Calculated properties

At the r²SCAN level, triclinic K2Mg[B6O7(OH)6]2·4H2O (#2) shows an avg. Bader charge (K) of 0.90 e, an avg. Bader charge (Mg) of 1.78 e, an avg. Bader charge (H) of 0.63 e, an avg. Bader charge (B) of 2.43 e and an avg. Bader charge (O) of -1.51 e.
According to r²SCAN, orthorhombic SnAgSbS4 (#74) has an avg. Bader charge (Ag) of 0.49 e, an avg. Bader charge (Sn) of 1.68 e, an avg. Bader charge (Sb) of 1.30 e and an avg. Bader charge (S) of -0.87 e.
At the r²SCAN level, Na2HI (P4/nmm) shows an avg. Bader charge (Na) of 0.85 e, an avg. Bader charge (H) of -0.82 e and an avg. Bader charge (I) of -0.89 e.
At the r²SCAN level, RhPdGe2 (P21/m) shows an avg. Bader charge (Rh) of -0.45 e, an avg. Bader charge (Pd) of -0.34 e and an avg. Bader charge (Ge) of 0.40 e.